First-principles data

With r²SCAN with HSE06 band edges, we obtain for interstitial In in In6WO12 (R-3) a number of unpaired electrons (q = +3) of 0.00 and a number of unpaired electrons (q = +2) of 1. Calculations on ThLi2Br6 (P-31m) with r²SCAN+rVV10 yield a formation enthalpy of -1.8 eV atom⁻¹. With r²SCAN with HSE06 band edges, we obtain for Li substituting for Mg in alpha-magnesium arsenide (remark: further charges may be stable) a zero-phonon line (ZPL) for electron capture at q = 0 of 1.82 eV. Calculations on ordered ScTe0.5S0.5 (R3m) with r²SCAN+rVV10 yield a work of adhesion to Mg(0001) (r2SCAN+rVV10) of 1.00 J/m^2 and an adhesion-to-cohesion ratio for contact with magnesium (0001) at the r²SCAN-rVV10 level of 0.704. Calculations on a (0001)-oriented surface of Zn2Cu2Ca3P4 (P-3m1) (Zn-terminated, with P beneath) with r2SCAN yield a surface energy per unit area of 0.6 J/m^2. Calculations on gadolinium oxyorthosilicate (Gd2SiO5) (Pnma) with r2SCAN (remark: the magnetic order is undecided) yield a largest local moment of 6.86 Bohr magnetons, a saturation magnetic polarisation J_s of 0.40 T and an energy by which FM order is favored over the best competing order of -3 meV per magnetic atom. With HSE06 + spin-orbit coupling, we obtain for valence-band holes in (NH4)2SrFe(CN)6 (P2_1/c) (remark: The holes are so heavy that they may hop rather than move in bands, which the calculation assumes) a thermopower S with 1e+18 carriers/cm³ at 900 K of 843 μV/K, a thermopower S with 1e+19 carriers/cm³ at 900 K of 644 μV/K, a thermopower S with 1e+20 carriers/cm³ at 900 K of 446 μV/K and a thermopower S with 1e+21 carriers/cm³ at 900 K of 247 μV/K. With r²SCAN with HSE06 band edges, we obtain for crystalline Ni3Ti/amorphous HfSiO4, with 2 interfacial O atoms per nm² (remark: a learned potential made the glass; doubtful) a p-SBH of 3.964 eV. Calculations on La2Sn2O7 (C2/m) with r²SCAN+rVV10 yield a magnetization M of 0.0 μB per atom. With PBEsol, we obtain for Ga6Zn2Y (P6/mmm) a formation enthalpy of -0.1 eV atom⁻¹. Calculations on Li5InO4 (P2/m) with r2SCAN yield a theoretical bandgap of 4.1 eV. With r2SCAN, we obtain for AgNi4Y2Ge3 (P-4m2) a formation enthalpy of -0.6 eV atom⁻¹. Calculations on CuZrSbO5 (P21/c) with r²SCAN+rVV10 yield a theoretical density of 6.19 g/cm3, a signed distance to the hull of all other phases (positive above) of 42 meV per atom and a cohesion energy of 5.58 eV atom⁻¹. Calculations on Pt2PdNi (P4/mmm) with r2SCAN yield a g(E_F) of 0.70 per eV per atom. With r2SCAN, we obtain for Mn2CeSi2 (I4/mmm) an intraband plasma frequency of 2.23 eV, an rms band velocity at the Fermi level of 2.11 ×10⁵ m/s, a bulk resistivity × electron mean free path of 22.4 ×10⁻¹⁶ Ω m², a smallest principal plasma frequency of 2.00 eV, a highest plasma frequency ω_p in any direction of 2.63 eV and a ρ × λ (best axis) of 16.3 ×10⁻¹⁶ Ω m². With r2SCAN, we obtain for BaPd2InSn (P4/nmm) an EFG V_zz (Ba) of 0.20 ×10²¹ V/m², an EFG asymmetry parameter η at the Ba site of 0.00, an unsigned quadrupole coupling constant (QCC) of Ba of 1.15 MHz, a highest Ba NQR frequency of 0.574 MHz, an EFG V_zz (In) of -4.48 ×10²¹ V/m² and an EFG asymmetry parameter η at the In site of 0.00.